crystal, symmetry, functional, result
AgMn(PO4)2, C2/m, r²SCAN+U, volume of the unit cell 277.0 Å³; number of formula units Z 2
BaSe2Zn, Pnma, r²SCAN+rVV10, volume of the unit cell 444.0 Å³; number of atoms in the cell 16; volume per atom 27.75 Å³
La2Al2Se, R-3m, LDA, volume of the unit cell (hexagonal axes) 378.6 Å³; number of formula units Z 3
BiGa4Sb3, P-43m, PET-OMAD-S (machine-learned potential), volume of the unit cell 234.0 Å³; number of atoms in the cell 8; volume per atom 29.26 Å³
LaYO3 (lanthanum yttrium oxide), P21/m, r²SCAN+D3(BJ), volume of the unit cell 185.2 Å³; number of formula units Z 2
BiNa3Sb2Sr3, P-62m, r²SCAN+rVV10, volume of the unit cell 287.0 Å³; number of atoms in the cell 9
PbSe2, Pnma, PBEsol, volume of the unit cell (12 atoms) 358.6 Å³
Ag3BiCd2O6, C2/m, HSE06, volume of the unit cell 378.6 Å³; number of formula units Z 2; volume per atom 15.78 Å³